First-principles data

## melt-quenched amorphous Se0.55As0.32Sn0.13
r²SCAN+rVV10 results
remark: a learned potential made the glass
volumetric mass density: 4.824 g/cc
elastic modulus: 20.013 GPa
average atomic coordination: 2.637
bond length (mean): 2.542 Å
formation energy E_f: -0.123 eV/atom

## Li3PaPu3S8 in R-3m, rhombohedral
DFT (r2SCAN) results
formation enthalpy: -1.91 eV/atom

## Y6AlSn in P4/mmm, tetragonal
PET-OMAD-S (machine-learned potential) results
atomic volume: 26.5 A^3/atom

## film of Im-3m Cr (110) on Fm-3m Cs2PbCl6 (110), coincidence cell 2
r²SCAN+rVV10 results
closest atomic contact across the interface: 2.33 Å
interfacial dipole energy: -1.67 eV

## Ba2LaSbO6 in R-3, rhombohedral, electrons
HSE06 + spin-orbit coupling results
thermoelectric power (TEP) at 300 K with doping of 1e+18 per cubic centimetre: -451 μV K⁻¹
thermoelectric power (TEP) at 300 K with doping of 1e+19 per cubic centimetre: -269 μV K⁻¹
thermoelectric power (TEP) at 300 K with doping of 1e+20 per cubic centimetre: -137 μV K⁻¹
thermoelectric power (TEP) at 300 K with doping of 1e+21 per cubic centimetre: -43 μV K⁻¹

## Mg2Ir3Ga2 in R-3m
DFT (r2SCAN) results
unscreened plasma frequency: 4.62 eV
rms Fermi velocity ⟨v_F²⟩^(1/2): 5.65 ×10⁵ m/s
bulk resistivity × electron mean free path: 14.4 ×10⁻¹⁶ Ω m²
ħω_p,min: 3.81 eV
maximum plasma frequency: 4.98 eV
ρλ along the most favorable axis: 12.9 ×10⁻¹⁶ Ω m²

## Ba2TeSe2S in P1
hybrid DFT (HSE06) results
remark: doubtful: the k-mesh, or the interpolation on it, may be too coarse
calculated VBM–CBM gap: 0.51 eV

## Ba2BiO4(110) surface in I4/mmm, tetragonal
DFT (r2SCAN) results
specific surface energy: 0.45 J/m^2

## MnNiS2O8 in P-3m1, trigonal
mTASK results
remark: doubtful
m_h* (harmonic average over directions): 2.513 m_e

## RaCe2VO5 in Immm
r²SCAN+U results
separation of the two highest valence bands in the VBM spin channel: 0.02 eV

## Co2Ag3 in R-3m
DFT (r2SCAN) results
DOS within ~0.2 eV of E_F: 0.540 states/eV per atom
spin polarisation near the Fermi level: -52.51 %
maximum local spin moment: 2.058 μB

## In2Al10AsP7Sb4 in Cm, monoclinic
SevenNet-0 (machine-learned potential) results
Debye temperature from elastic wave velocities: 287.6 K

## La2NiPd3Ge4 in P-4m2, tetragonal
DFT (r2SCAN) results
bulk modulus K: 117 GPa

## Na4CoTeO6 in P2/c, monoclinic, temp. 300 K
r²SCAN+U results
phonon frequency at which cumulative κ_lat reaches 50% of the total: 59 cm⁻¹
phonon frequency at which cumulative κ_lat reaches 90% of the total: 180 cm⁻¹

## K3Sc2USe6 in C2/m, monoclinic
r²SCAN+rVV10 results
atomic volume: 27.3 A^3/atom

## Zr4SiGe in Imma
DFT (PBEsol) results
bulk modulus K: 126 GPa

## Ba2PdNbO6 in Fm-3m, cubic
DFT (r2SCAN) results
optical absorption per unit volume of a small spherical particle in water between 400 and 700 nm: 5.2 μm²/μm³
optical absorption per unit volume of a small spherical particle in water between 700 and 1350 nm: 19 μm²/μm³

## Li6Ge2O7 in P2_1/c, monoclinic
DFT (r2SCAN) results
electron density-of-states effective mass: 0.56 m_e
effective density of states in the conduction band at 300 K: 1.1e+19 per cm³
energy offset of the second conduction band from the first: 0.51 eV
m_h: 7.6 m_e
hole density-of-states effective mass: 7.0 m_e
effective density of states at the valence band edge at 300 K: 4.6e+20 per cm³

## Bi2O2Te in I4/mmm, tetragonal
DFT (r2SCAN) results
polycrystalline shear modulus in the Voigt-Reuss-Hill approximation: 34.88 GPa
polycrystalline Young's modulus (Hill): 91.32 GPa
elastic stiffness constant C11: 152.2 GPa
elastic stiffness constant C12: 68.10 GPa
elastic stiffness constant C13: 46.29 GPa
elastic stiffness constant C33: 108.2 GPa

## Al3AsSb2 in P3m1, trigonal, P = 2 GPa
hybrid DFT (HSE06) results
calculated VBM–CBM gap: 1.20 eV

## melt-quenched amorphous O-Lu (40 at.% Lu, balance O)
r²SCAN+rVV10 results
remark: a learned potential made the glass
mean Born charge of Lu: 3.56 e
mean Born charge of O: -2.37 e

## Li2PtH6 in Fm-3m, cubic, electrons
r²SCAN + spin-orbit coupling results
thermoelectric power (TEP) at 900 K with doping of 1e+18 per cubic centimetre: -617 μV K⁻¹
thermoelectric power (TEP) at 900 K with doping of 1e+19 per cubic centimetre: -419 μV K⁻¹
thermoelectric power (TEP) at 900 K with doping of 1e+20 per cubic centimetre: -227 μV K⁻¹
thermoelectric power (TEP) at 900 K with doping of 1e+21 per cubic centimetre: -76 μV K⁻¹

## CsGeTaS5 in P-1, triclinic, gap: G0W0, wavelength: 532, pitch: 239, height: 266
Meep, on r²SCAN with the gap of G₀W₀@r²SCAN results
metalens zone efficiency at 532 nm: 42.5 %

## SrPtGeO5 in C2/c
r²SCAN shifted to the HSE06 gap results
calculated optical absorption onset relative to E_g: 0.36 eV
direct optical absorption onset E_onset at 10 μm⁻¹: 3.82 eV
optical absorption coefficient for vertical transitions at a wavelength of 589 nm: 0.63 per μm
photovoltaic efficiency limit of a 0.5 μm film from direct optical transitions: 17.4 %